Calculated properties

Compound & Symmetry & System & Theory & Result \\
\hline
FeCrTi₂Si₂O₁₀ & C2 & - & r²SCAN+U & formation enthalpy -2.8 eV per atom \\
Cd₂ZnHgTe₄ & Pm & - & hybrid DFT (HSE06) & frequency of the highest optical mode at Γ in the computed cell 166.5 cm⁻¹; energy of mixing ΔE_mix (reference states: CdHgTe₂ and CdZnTe₂, both in space group Pmc21) 5.083 meV atom⁻¹ \\
layered perovskite Rb₂MgF₄ & - & (001)-oriented surface, top layer RbF, then MgF₂, from the bulk band edges & hybrid DFT (HSE06) & surface IP 7.5 eV \\
CaZrRuO₆ & P-31c & - & DFT (r2SCAN) & net magnetic moment μ 0.2 μ_B/atom \\
AgAlSeS & Cc & strontium atom occupying a silver lattice site (SrAg), optimal growth conditions for forming the defect & r²SCAN with HSE06 band edges & defect formation energy E^f for a mid-gap Fermi level 1.55 eV \\
CaF2 & Fm-3m & La on Ca's site next to Y on Ca's site & DFT (r2SCAN) & ε(+/2+) − E_v 6.67 eV \\
Mo₂AlB₂ & P4/mbm & - & DFT (r2SCAN) & perceptual lightness L* 76; a* coordinate in CIELAB color space 1; b* -6; C* (CIELAB color) 6 \\
Ag₂In₂Zr₂Te₃Se₃ & Pm & - & PET-MAD-S 1.6 (machine-learned potential) & bulk modulus B 31 GPa \\